Computed values

| Compound | Symmetry | Functional | Calculated Eg (with SOC) [eV] |
|---|---|---|---|
| Ag2BiCuF8 | P-1 | r2SCAN+U | 0.00 |